{"formula": "Sc2IrPd", "sg": "Fm-3m", "xc": "r2SCAN", "electrons per atom (filled shells, Sc 3d)": 1.8, "band centre from the Fermi level (filled shells, Sc 3d) [eV]": -2.82, "electrons per atom (filled shells, Ir 5d)": 8.1, "band centre from the Fermi level (filled shells, Ir 5d) [eV]": -2.96, "electrons per atom (filled shells, Pd 4d)": 9.3, "band centre from the Fermi level (filled shells, Pd 4d) [eV]": -3.78}
{"formula": "Li2PbSiSe3S", "sg": "Cm", "xc": "r2SCAN", "electrons per atom (filled shells, S 3p)": 4.8, "band centre from the valence band top (filled shells, S 3p) [eV]": -2.49}
{"formula": "Y6As2P3Te", "sg": "C2/m", "xc": "r2SCAN", "electrons per atom (filled shells, Y 4d)": 2.0, "electrons per atom (filled shells, As 4s)": 1.5, "band centre from the Fermi level (filled shells, As 4s) [eV]": -10.80, "electrons per atom (filled shells, As 4p)": 4.0, "band centre from the Fermi level (filled shells, As 4p) [eV]": -2.66, "electrons per atom (filled shells, P 3p)": 4.0}
{"formula": "V3NiIr2Ga2Al", "sg": "No. 38", "xc": "r2SCAN", "electrons per atom (filled shells, V 3d)": 3.9, "band centre from the Fermi level (filled shells, V 3d) [eV]": -2.07, "electrons per atom (filled shells, Ni 3d)": 8.9, "band centre from the Fermi level (filled shells, Ni 3d) [eV]": -2.57, "electrons per atom (filled shells, Ir 5d)": 7.9, "band centre from the Fermi level (filled shells, Ir 5d) [eV]": -3.64}
{"formula": "RbAgNpTe3", "sg": "Cmcm", "xc": "r2SCAN+rVV10", "electrons per atom (filled shells, Rb 4p)": 6.0, "band centre from the valence band top (filled shells, Rb 4p) [eV]": -10.91, "electrons per atom (filled shells, Ag 4d)": 9.8, "band centre from the valence band top (filled shells, Ag 4d) [eV]": -3.93, "electrons per atom (filled shells, Np 6d)": 2.4, "electrons per atom (filled shells, Np 5f)": 4.0}
{"formula": "Cs4HfTe4", "sg": "I-42m", "xc": "r2SCAN+rVV10", "electrons per atom (filled shells, Cs 5p)": 6.0, "band centre from the valence band top (filled shells, Cs 5p) [eV]": -8.25, "electrons per atom (filled shells, Hf 5d)": 2.8, "electrons per atom (filled shells, Te 5s)": 1.8, "band centre from the valence band top (filled shells, Te 5s) [eV]": -9.55, "electrons per atom (filled shells, Te 5p)": 4.9}
{"formula": "La3Al2RhO9", "sg": "No. 164", "xc": "r2SCAN", "electrons per atom (filled shells, Rh 4d)": 7.2, "band centre from the valence band top (filled shells, Rh 4d) [eV]": -2.68, "electrons per atom (filled shells, O 2p)": 5.0, "band centre from the valence band top (filled shells, O 2p) [eV]": -3.76}
{"formula": "Hf5Sn3O", "sg": "No. 193", "xc": "r2SCAN", "electrons per atom (filled shells, O 2p)": 4.9, "band centre from the Fermi level (filled shells, O 2p) [eV]": -6.72}
{"formula": "C12H4Cl8CrN2", "sg": "No. 15", "xc": "r2SCAN+rVV10", "electrons per atom (filled shells, Cr 3d)": 4.4, "band centre from the valence band top (filled shells, Cr 3d) [eV]": -3.49, "electrons per atom (filled shells, C 2p)": 2.5, "band centre from the valence band top (filled shells, C 2p) [eV]": -5.28, "electrons per atom (filled shells, N 2p)": 3.6, "band centre from the valence band top (filled shells, N 2p) [eV]": -4.03}
{"formula": "K2ZrGe2O7", "sg": "No. 15", "xc": "r2SCAN", "electrons per atom (filled shells, Ge 4p)": 1.0, "band centre from the valence band top (filled shells, Ge 4p) [eV]": -3.56, "electrons per atom (filled shells, O 2p)": 5.1, "band centre from the valence band top (filled shells, O 2p) [eV]": -1.76}
{"formula": "Co3O5F", "sg": "No. 31", "xc": "r2SCAN+U", "electrons per atom (filled shells, Co 3d)": 7.0, "band centre from the Fermi level (filled shells, Co 3d) [eV]": -3.49, "electrons per atom (filled shells, O 2p)": 4.8, "band centre from the Fermi level (filled shells, O 2p) [eV]": -3.88, "electrons per atom (filled shells, F 2p)": 5.6, "band centre from the Fermi level (filled shells, F 2p) [eV]": -5.90}
{"formula": "TiAgZn4", "sg": "P6/mmm", "xc": "r2SCAN", "electrons per atom (filled shells, Ti 3d)": 3.4, "band centre from the Fermi level (filled shells, Ti 3d) [eV]": -1.47, "electrons per atom (filled shells, Ag 4d)": 9.8, "band centre from the Fermi level (filled shells, Ag 4d) [eV]": -5.15, "electrons per atom (filled shells, Zn 3d)": 10, "band centre from the Fermi level (filled shells, Zn 3d) [eV]": -7.62}
{"formula": "Ag2Ni(BO3)2", "sg": "No. 12", "xc": "r2SCAN+U", "electrons per atom (filled shells, O 2p)": 4.9, "band centre from the valence band top (filled shells, O 2p) [eV]": -3.52}
{"formula": "C14H22I2N2O4PtS2", "sg": "No. 2", "xc": "r2SCAN+rVV10", "electrons per atom (filled shells, N 2p)": 3.5, "band centre from the valence band top (filled shells, N 2p) [eV]": -6.20, "electrons per atom (filled shells, H 1s)": 0.6, "band centre from the valence band top (filled shells, H 1s) [eV]": -6.27, "electrons per atom (filled shells, Pt 5d)": 8.7, "band centre from the valence band top (filled shells, Pt 5d) [eV]": -1.83}
{"formula": "YFeC", "sg": "No. 74", "xc": "r2SCAN", "electrons per atom (filled shells, Y 4d)": 2.1, "band centre from the Fermi level (filled shells, Y 4d) [eV]": -2.36, "electrons per atom (filled shells, Fe 3d)": 6.6, "band centre from the Fermi level (filled shells, Fe 3d) [eV]": -2.84, "electrons per atom (filled shells, C 2p)": 3.4, "band centre from the Fermi level (filled shells, C 2p) [eV]": -3.98}
{"formula": "Ag2ScSn3Se6", "sg": "C2/m", "xc": "r2SCAN", "electrons per atom (filled shells, Ag 4d)": 9.9, "band centre from the Fermi level (filled shells, Ag 4d) [eV]": -3.79, "electrons per atom (filled shells, Sc 3d)": 1.6, "electrons per atom (filled shells, Sn 5s)": 1.8, "band centre from the Fermi level (filled shells, Sn 5s) [eV]": -5.98, "electrons per atom (filled shells, Sn 5p)": 1.7}